crystal & space group & functional & remark & bulk over shear modulus & longitudinal sound speed [km/s] & transverse sound speed [km/s] & mean sound speed [km/s] & Debye temperature [K] & minimum lattice thermal conductivity [W/(m K)] \\
\hline
MoMnPt6 & P4/mmm, #123 & DFT (r2SCAN) & metallic, and in good metals electrons carry most of the heat & 2.41 & 4.64 & 2.40 & 2.68 & 323 & 0.86 \\
Sc2NiCu & P4/mmm, #123 & DFT (r2SCAN) & metallic, and in good metals electrons carry most of the heat & 2.38 & 5.53 & 2.87 & 3.21 & 377 & 0.98 \\
Pd3Zn4 & R-3m, #166 & DFT (r2SCAN) & metallic, and in good metals electrons carry most of the heat & 5.87 & 4.15 & 1.55 & 1.75 & 211 & 0.66 \\
ScFeGa & Imma, #74 & DFT (r2SCAN) & metallic, and in good metals electrons carry most of the heat & 1.64 & 5.63 & 3.26 & 3.62 & 430 & 1.1 \\
Cu2C3N3H3I2 & Cmc21 & DFT (r2SCAN) & - & 1.69 & 2.85 & 1.64 & 1.82 & 215 & 0.54 \\
La3AuSiS7 & P63 & DFT (r2SCAN) & - & 1.96 & 4.68 & 2.58 & 2.87 & 300 & 0.67 \\
Pd5AgAu6 & Cmmm, #65 & DFT (r2SCAN) & metallic, and in good metals electrons carry most of the heat & 4.08 & 3.74 & 1.61 & 1.81 & 213 & 0.60 \\
Cr4Se3S3 & R3, #146 & DFT (r2SCAN) & - & 1.36 & 5.24 & 3.19 & 3.53 & 396 & 0.92 \\